{"formula": "Ba₄CuAuAs₂", "sg": "P4/mmm, No. 123", "case": "1:1 superlattice", "xc": "SevenNet-0 (machine-learned potential)", "G_H [GPa]": 10.55, "Hill-averaged Young's modulus [GPa]": 28.23, "Hill-averaged Poisson ratio": 0.338, "longitudinal sound velocity v_l (polycrystalline) [km s⁻¹]": 2.649, "transverse wave speed c_T in a polycrystalline solid [km s⁻¹]": 1.311, "elastic Debye temperature θ_D [K]": 137.3}